Ge1 O4 Sn1 (Cmmm) by DFT-r2SCAN -> rms displacement at 298 K (Sn, a) 0.056 Å, rms displacement at 298 K (Sn, b) 0.056 Å, rms displacement at 298 K (Sn, c) 0.044 Å, rms displacement at 298 K (Ge, a) 0.050 Å, rms displacement at 298 K (Ge, b) 0.060 Å, rms displacement at 298 K (Ge, c) 0.051 Å
K1 S4 Si1 Y1 (P21) by DFT-r2SCAN (remark: signs depend on the cell's orientation) -> ions' part of the Pockels coefficient (r22) -1.39 pm/V, ions' part of the Pockels coefficient (r32) 0.36 pm/V, ions' part of the Pockels coefficient (r52) -0.58 pm/V, ions' part of the Pockels coefficient (r12) 0.32 pm/V, ions' part of the Pockels coefficient (r43) 0.15 pm/V, ions' part of the Pockels coefficient (r61) -0.02 pm/V
Co2CrGa Heusler alloy, (110) slab by DFT-r2SCAN -> surface energy 2.34 J/m2
C1 N1 Sn1 Y3 (P-3m1) by DFT-r2SCAN -> states at the Fermi level 0.32 per eV per atom
Co2 Nb1 Ni1 Si5 (P3m1), +1.5% [1-100] uniaxial strain, lateral dimensions fixed by GFN1-xTB (tight binding) -> energy relative to the unstrained cell 2.031 meV/atom, uniaxial stress, positive in tension 2.761 GPa
Ag1 Al3 La2 Pd4 (P-4m2) by DFT-r2SCAN -> colour CIELAB (L*) 80, colour CIELAB (a*) 0.00, colour CIELAB (b*) 10, colour CIELAB (C*) 10
Hf2Co2Cu (Immm) by DFT-r2SCAN -> log moment slope with log volume 2.98, hydrostatic bulk modulus 162 GPa
K2Cd(CN)4 (Fd-3m) by vdW-DF3-opt2 -> energy of formation -0.08 eV/atom
Pt1 Ru1 Ta2 (C2/m) by DFT-r2SCAN -> mean Bader charge (Ta) 1.24 e, mean Bader charge (Ru) -0.97 e, mean Bader charge (Pt) -1.51 e
Nb2WMo2S10 (Cm), sheet, 1 layer by r2SCAN+D3(BJ) -> cleavage energy 0.49 J/m2
Cd2 P4 Si1 Sn1 (I-4), (110) biaxial strain, ε = +1.2% by DFT-r2SCAN -> lowest optical phonon at the zone centre (negative if imaginary) 64.43 cm⁻¹, mean electronic relative permittivity 10.23, long-wavelength refractive index (mean over directions) 3.199
O-terminated diamond(001)–NbSn2 interface by DFT-r2SCAN -> interface energy -1.95 J/m²
Al1 La4 O24 Sc7 Y4 (P1) by DFT-r2SCAN -> density 5.43 g/cm³, energy above competing phases 31 meV/atom, cohesive energy 7.09 eV/atom
Ag2 Ba2 P1 Sb1 (P-6m2) by r2SCAN+rVV10 -> volume 28.5 Å³/atom
tetragonal LiOH(001)/tetragonal HfO2(001) by r2SCAN+rVV10 -> work of separation 0.74 J/m², shortest distance across 1.67 Å, interface dipole -3.55 eV
Cu1 Fe4 Ga1 Pt2 (I4/mmm), (100) slab by DFT-r2SCAN -> work function 4.27 eV